| Crystal | Space group | System | Method | Remark | Result | experiment |
|---|---|---|---|---|---|---|
| lanthanum copper selenide LaCuSe2 | P21/c, no. 14 | lanthanum antisite on the copper site (La_Cu) | r²SCAN with HSE06 band edges | - | number of unpaired electrons per defect of charge +2 0.00; number of unpaired electrons per defect of charge +1 1 | - |
| intermetallic LaNiSn2 | Cmcm, no. 63 | - | r²SCAN | - | DOS at E_F 0.47 per eV per atom | - |
| intermetallic Mg4Pd2Au3 | C2/m, no. 12 | - | r²SCAN | - | D(E_F) with spin-orbit interaction 0.26 per eV per atom | - |
| intermetallic Mg8AgIn2 | P4/mmm, no. 123 | - | r²SCAN | - | electron occupation of the 4d subshell per silver atom 9.9; centre of gravity of the occupied Ag 4d states with respect to the Fermi energy -5.63 eV; electron occupation of the 5s subshell per indium atom 1.7; centre of gravity of the occupied In 5s states with respect to the Fermi energy -5.60 eV; electron occupation of the 5p subshell per indium atom 3.6; centre of gravity of the occupied In 5p states with respect to the Fermi energy -2.52 eV | - |
| rubidium copper manganese bromide Rb3CuMn2Br9 | P-3m1, no. 164 | - | r²SCAN+U+rVV10 | - | EFG V_zz (Cu) 0.11 ×10²¹ V/m²; η of the EFG at Cu 0.00; Cu quadrupolar coupling constant C_Q (absolute value) 0.597 MHz; Cu NQR frequency ν_NQR (highest line) 0.298 MHz; EFG V_zz (Mn) -0.08 ×10²¹ V/m²; η of the EFG at Mn 0.00 | - |
| barium magnesium oxide Ba3MgO4 | Pnma, no. 62 | - | r²SCAN+rVV10 | - | formation enthalpy -2.8 eV per atom | - |
| niobium oxide NbO2 | I41/amd, no. 141 | - | PET-OMat-S (machine-learned potential) | - | Debye temperature (elastic) 493.2 K | NbO2 (tetragonal, I41/a): Debye temperature = 597.1 K (298 K, from elastic constants, Hill average from single-crystal constants, ultrasonic pulse) |
| Zr3AlN | Cmcm | +3% uniaxial strain along [001] | HSE | - | average volume per atom 18 Å³/atom | - |
| Cu3NbTe3S | R3m, no. 160 | - | HSE06+SOC | - | intrinsic Seebeck coefficient at 900 K with DOS scattering 751 μV K⁻¹ | - |
| As4O2S2TeSe | Cm, no. 8 | - | HSE06+D3(BJ) | - | calculated E_g (direct) 1.412 eV; hole effective mass (harmonic mean over directions) 0.444 m_e | - |
| non-crystalline Co81B10P9 | - | - | r²SCAN | a learned potential made the glass | harmonic heat capacity at 500 K 0.461 J/g·K; harmonic heat capacity at 600 K 0.467 J/g·K | - |
| BeO (10-10) (P63mc) with a ZrGe (001) (Pnma) overlayer | - | - | r²SCAN+rVV10 with HSE06 band edges | this method failed a lab check: a barrier's change between two metals on one substrate | φ_Bn 4.35 eV; φ_Bp 5.24 eV | - |
| RbScCr2O8 | C2/m | electrons | HSE06+SOC | - | maximum S²σ/τ at 300 K 6.2 ×10¹⁰ W/(m K² s); maximum S²σ/τ at 600 K 16 ×10¹⁰ W/(m K² s); maximum S²σ/τ at 900 K 22 ×10¹⁰ W/(m K² s) | - |
| Zr32O9N27 | P31m, no. 157 | - | r²SCAN | - | magnetization M 0.0 Bohr magnetons per atom | - |
| intermetallic ScZr2 | C2/m, no. 12 | - | r²SCAN | - | interband contribution to ε_2 at 3 eV 14; interband contribution to ε_2 at 5 eV 7.1 | - |
| Al3P2As | I-4m2 | +3% biaxial strain in the (001) plane, other dimensions held | r²SCAN+D4 | - | strain energy E_s 22.01 meV/atom; average in-plane stress (tensile positive) 5.275 GPa | - |
| copper indium sulfide CuInS2 | Pna21, no. 33 | at T = 300 K | r²SCAN | - | median phonon MFP for thermal transport 200 nm; median velocity of the phonons responsible for heat conduction 2.1 km/s; median phonon lifetime (heat-carrying modes) 70 ps | - |
| rubidium indium neptunium sulfide Rb3InNp3S8 | R-3m, no. 166 | - | r²SCAN+rVV10 | - | average volume per atom 29 Å³/atom | - |
| cobalt manganese gold oxide Co5MnAu6O12 | C2/m, no. 12 | - | HSE | the magnetic order is undecided | maximum local moment m_max 3.37 μ_B; J_s 0.17 T | - |
| Cr0.25Ru0.75O2 | P42/mnm | random alloy | r²SCAN+U | - | enthalpy of mixing -6.3 meV/atom; mixing enthalpy interaction parameter -0.100 eV per shared site; total spin moment per atom 0.04 Bohr magnetons per atom; theoretical density 6.45 g/cm^3; V/V_Vegard − 1 1.4 % | - |
| intermetallic TiTaMoRu | P4mm, no. 99 | - | r²SCAN | - | η of the EFG at Mo 0.00; Mo quadrupolar coupling constant C_Q (absolute value) 3.06 MHz; Mo NQR frequency ν_NQR (highest line) 0.918 MHz; EFG V_zz (Ru) -5.60 ×10²¹ V/m²; η of the EFG at Ru 0.00; Ru quadrupolar coupling constant C_Q (absolute value) 62.3 MHz | - |
| zinc molybdenum fluoride ZnMo2F8 | P-1, no. 2 | temperature: 300 | Boltzmann equation in PET-OMat, on a structure that the potential relaxed and DFT didn't | - | mean lattice thermal conductivity κ_L at 300 K (BTE, machine learning potential) 2.08 W/m-K; lattice contribution to the thermal conductivity at 300 K, maximum over all directions (Boltzmann transport, machine-learnt potential) 2.88 W/m-K; phonon thermal conductivity κ_ph in the direction where it is lowest, from the Boltzmann equation with an ML potential at 300 K 1.15 W/m-K; ratio of κ_L along the most conductive direction to that along the least conductive at 300 K (Boltzmann transport, ML interatomic potential) 2.50; orientation-averaged phonon thermal conductivity at 300 K excluding phonon-isotope scattering (BTE with MLIP force constants) 2.09 W/m-K; MLIP-BTE average phonon linewidth normalized by frequency at 300 K 5.04 % | - |
| Cu2Al2Te3Se | C2, no. 5 | - | r²SCAN+rVV10 | - | B 62.1 GPa | - |
| InAs (111)A (F-43m)/GeSb2Te4 (0001) (R-3m) stack | - | - | r²SCAN+rVV10 | - | separation work 0.40 J/m2; shortest interatomic distance across the interface 3.17 angstrom | - |